## BaZnSb2 (Pnma), (101) surface
DFT-r2SCAN results
electron work function: 3.88 eV

## Sc3Ir4Zn (P4/mmm), (111)-oriented surface
DFT-r2SCAN results
electron work function: 4.13 eV

## LaNi2Sn2 (I4/mmm), (101)-oriented surface, terminated by La over Ni
DFT-r2SCAN results
electron work function: 2.38 eV

## Cu3SbTe4 (I-42m), (102)-oriented surface
DFT-r2SCAN results
electron work function: 5.06 eV

## Nb4GaC3 (P63/mmc), (10-11)-oriented surface, terminated by Ga (out of NbGa) over Nb, Nb, C, NbC, Ga (out of NbGa), C, Nb (out of NbGa), Nb, Nb (out of NbC), Nb, C, C, C and NbC
DFT-r2SCAN results
electron work function: 3.87 eV

## Y3Ni2RhSb3 (Pnma), (101)-oriented surface, spin polarisation off
DFT-r2SCAN results
electron work function: 4.24 eV

## Bi2MgO6 (P42/mnm), (201)-oriented surface, terminated by O over Bi, O, O and Mg
DFT-r2SCAN results
electron work function: 5.46 eV

## Zr2N2Po (P63/mmc), (0001)-oriented surface
DFT-r2SCAN results
electron work function: 4.64 eV

## Hf4NiGe4 (C2/m), (110)-oriented surface, 10.4-Å-thick slab
DFT-r2SCAN results
electron work function: 4.55 eV

## ScHf4N5 (R-3m), (10-11)-oriented surface, terminated by N over Hf, Hf, N and Sc
DFT-r2SCAN results
electron work function: 3.79 eV

## Zr5CuBi3 (P63/mcm), (0001)-oriented surface, terminated by Zr3Bi3 over Zr2Cu
DFT-r2SCAN results
electron work function: 3.73 eV

## La3Au4 (R-3), (02-21)-oriented surface
DFT-r2SCAN results
electron work function: 2.82 eV

## GdCrB4 (Pbam), (041)-oriented surface
r2SCAN+rVV10 results
electron work function: 4.03 eV

## Hf2CuGe (P21/m), (110)-oriented surface, 9.0-Å-thick slab
BEEF-vdW results
electron work function: 4.89 eV

## Y8C3N (R-3m), (01-15)-oriented surface, terminated by 2 Y over CN
r2SCAN+rVV10 results
electron work function: 2.91 eV

## V2FeGe (Ama2), (001) surface, ending in V over Ge
DFT-r2SCAN results
electron work function: 3.86 eV